Calculated properties

LiHgPO4 (P-421m) by r2SCAN (remark: signs depend on the cell's orientation) → 41 component of the linear electro-optic tensor r 2.57 pm/V, 63 component of the linear electro-optic tensor r 1.05 pm/V
monolayer phosphorene on Ti(10-10) by r2SCAN+rVV10 (remark: the sheet didn't stay whole) → unrelaxed work of separation W_sep 6.74 J m⁻², height of the monolayer above the substrate surface 1.44 angstrom, contact work function 3.86 eV, change in E_vac after adding the 2D layer 0.946 eV
CdSr2MoO5 (Immm) by SevenNet-0 (machine-learned potential) (remark: doubtful: it relaxed to a cell whose proportions differ from the given one's by over 8%) → mean atomic volume 16.2 A^3/atom
FeB-type NdPt by r2SCAN (remark: 4f levels left out) → computed SOC-corrected band gap 0.00 eV
Pnma GeSe(100)/F-43m InSb(110) heterojunction by r2SCAN+rVV10 with HSE06 band edges → valence band lineup (GeSe measured from InSb) -0.160 eV, conduction band lineup (GeSe measured from InSb) 1.08 eV
strontium orthoplumbate (Sr2PbO4) (P2_1/m) by r2SCAN → density ρ 5.649 g/cm^3, mean NN distance 2.170 angstrom, length of lattice vector a 6.309 angstrom, lattice parameter b 6.312 angstrom, c 6.937 angstrom, angle β between the conventional lattice vectors a and c 108.2 deg
OsW2Te4 (P-1), temperature: 600, bands: hse06, carriers: electrons, doping: 19 by AMSET without the carriers' screening of phonons (r2SCAN's bands fitted to HSE06's, with spin-orbit coupling) → μn at 600 K from AMSET 188 cm² V⁻¹ s⁻¹, electron mobility μe at 600 K along the second-highest-mobility axis (AMSET) 208 cm² V⁻¹ s⁻¹, POP share of the total electron scattering rate at 600 K (pure crystal) 86 %, polar optical phonon scattering rate of electrons in the pure crystal at 600 K 10.5 per ps, electron mobility at n = 10¹⁹ cm⁻³ and 600 K (AMSET) 113 cm² V⁻¹ s⁻¹, electrical conductivity σ calculated with AMSET for 10¹⁹ cm⁻³ electron doping at 600 K 184 S/cm
CdInAsS (R3m), hole carriers by r2SCAN with spin–orbit coupling (remark: The undoped crystal's own electrons and holes change the coefficient by 10 μV/K or more up to 10¹⁸ per cm³ at 600 K and up to 10¹⁹ at 900 K, and the second set's often at heavier doping and lower temperature too. Those values, of which some even have their sign reversed, hang on the gap, and on giving electrons and holes the same relaxation time. r2SCAN usually makes a gap too narrow. HSE06 gives these bands a gap of 0.80 eV) → Seebeck coefficient α for a doping density of 1e+18/cm³ at room temperature 361 μV K⁻¹, Seebeck coefficient α for a doping density of 1e+19/cm³ at room temperature 186 μV K⁻¹, Seebeck coefficient α for a doping density of 1e+20/cm³ at room temperature 90 μV K⁻¹, Seebeck coefficient α for a doping density of 1e+21/cm³ at room temperature 36 μV K⁻¹
HgP2 (Pna2_1) by HSE06 with spin–orbit coupling → ni(900 K) 1.3e+15 cm^-3
ScTi3Sn2C2 (P3m1) by r2SCAN → Re εr at 633 nm wavelength 3.9, ε″(633 nm) 20
Pd2Ag2Ga7 (C2/m) by r2SCAN → electric field gradient Vzz at Ag 3.79 ×10²¹ V/m², quadrupole asymmetry parameter for silver 0.53
Sr4BiAs2 (I-42d) by r2SCAN+rVV10 → Sr–As nearest-neighbor distance 3.12 angstrom, Sr–Bi nearest-neighbor distance 3.30 angstrom
Cu2HfSe3 (C2/m), Mg_{Cu} defect, Wyckoff position 4i (0.04, 0, 0.16) by r2SCAN with HSE06 band edges → E(+/0) - E_VBM 1.21 eV, E_CBM - E(+/0) 0.06 eV
Ta4Nb2Mn7H3 (R32), double counting: fixed, bands: r2scan, kelvin: 600 by r2SCAN+DMFT at 600 K with a fixed double counting → relative DMFT spectral weight of the magnetic ions at the poorer gap edge (taken as 0 for no gap or a gap set by a wide band) 0.00 %
Fr2Cr3Se6 (C2/m) by r2SCAN+rVV10 → resistivity–mean free path product along the worst axis 271 ×10⁻¹⁶ Ω m², spin polarization of the current 45 %
BaRh2GeAs (I4mm) by r2SCAN → K0 78 GPa
rhombohedral arsenic telluride, hole carriers by HSE06 with spin–orbit coupling → peak τ-scaled power factor σS²/τ at room temperature 14 ×10¹⁰ W/(m K² s), peak τ-scaled power factor σS²/τ at 600 K 46 ×10¹⁰ W/(m K² s), peak τ-scaled power factor σS²/τ at 900 K 89 ×10¹⁰ W/(m K² s)
Ga2Te2S (Imm2) by r2SCAN with spin–orbit coupling → Seebeck tensor component Saa at 900 K without doping -316 μV K⁻¹, intrinsic b-axis thermopower at 900 K -625 μV K⁻¹, thermoelectric power of the undoped crystal parallel to the c axis at 900 K -60 μV K⁻¹
LiPb2InBr6 (R3) by r2SCAN+rVV10 → computed direct band gap with SOC 1.88 eV
Ca3AgAl3Sn2 (P-62m) by r2SCAN → Drude plasma frequency 2.92 eV, root-mean-square Fermi velocity 5.86 ×10⁵ m/s, ρ0 × λ 35.9 ×10⁻¹⁶ Ω m², minimum plasma frequency 2.87 eV, largest intraband plasma frequency 2.95 eV, ρλ product along the best axis 33.6 ×10⁻¹⁶ Ω m²
Sr2Bi2O7 (Imma) by r2SCAN+D4 (remark: without LO-TO splitting) → top zone-centre optical mode 688 cm-1
LuIn3 (Pm-3m) by r2SCAN → indium 5p occupation number per atom 2.0, indium 5p band centre (filled states only, Fermi level at zero) -3.38 eV
Hf2Pt2AlSb (I-42d) by r2SCAN → C11 231 GPa, C12 114 GPa, C13 112 GPa, C33 228 GPa, C44 80.9 GPa, C66 80.1 GPa
orthorhombic magnesium silicon nitride, Si_{N} defect, Wyckoff site 4a, (x, y, z) = (0.11, 0.16, 0.42), atomic chemical potentials minimizing the defect formation energy by r2SCAN with HSE06 band edges (remark: further charges may be stable) → E_f(q = +3, EF = E_VBM) 1.17 eV, E_f(q = +2, EF = E_VBM) 1.92 eV, E_f(q = +1, EF = E_VBM) 3.32 eV, E_f(q = 0, EF = E_VBM) 5.15 eV, E_f(q = -1, EF = E_VBM) 8.11 eV
Ba2Sr3CaMg2Si4O16 (Pm), electrons by r2SCAN with spin–orbit coupling → Seebeck coefficient α for a doping density of 1e+18/cm³ at 900 K -535 μV K⁻¹, Seebeck coefficient α for a doping density of 1e+19/cm³ at 900 K -339 μV K⁻¹, Seebeck coefficient α for a doping density of 1e+20/cm³ at 900 K -160 μV K⁻¹, Seebeck coefficient α for a doping density of 1e+21/cm³ at 900 K -81 μV K⁻¹
Nb5Cu (P4/mmm) by r2SCAN → absorptive part of the interband relative permittivity at 0.5 eV 117, absorptive part of the interband relative permittivity at 0.75 eV 73, absorptive part of the interband relative permittivity at 1 eV 53, absorptive part of the interband relative permittivity at 1.25 eV 39, absorptive part of the interband relative permittivity at 1.5 eV 31, absorptive part of the interband relative permittivity at 2 eV 23
Cu5Zn4 (I4/mmm) by r2SCAN (remark: metallic, and in good metals electrons carry most of the heat) → Pugh ratio (K/G) 3.44, longitudinal speed of sound 4.63 km/s, sound velocity vT (shear mode) 2.12 km/s, average sound speed v_avg 2.39 km/s, ΘD 307 K, minimum lattice thermal conductivity κ_min 0.92 W/m-K
Y2ScGa6 (P6/mmm) by r2SCAN → R at λ = 450 nm 45 %, R at λ = 550 nm 48 %, R at λ = 633 nm 49 %, R at λ = 650 nm 50 %
RhNbO4 (I4_1md) by r2SCAN → refractive index for light polarized perpendicular to the c axis 2.923, refractive index for light polarized along the c axis 2.966
BeZnTe2 (Pmc2_1), neutral Kr_{i} defect, pure-element reservoirs, 32-atom supercell by SCAN+rVV10 (remark: doubtful: it includes the strain energy of another functional's geometry) → energy of formation 3.77 eV
La3AuSiSe7 (P63) by r2SCAN+rVV10 → energy spacing of the two uppermost valence bands 0.00 eV
Sr2U2O7 (Imma) by r2SCAN+U → average net Bader charge per Sr atom 1.65 e, average net Bader charge per U atom 2.83 e, average net Bader charge per O atom -1.28 e